trigonal CaMg2OsH8 (P-3m1)
functional: r2SCAN meta-GGA
unit cell volume: 115.7 Å³
number of atoms in the cell: 12

BaBi2O2F4 (I4/mmm)
functional: HSEsol
cell volume V: 287.5 Å³
number of atoms in the cell: 18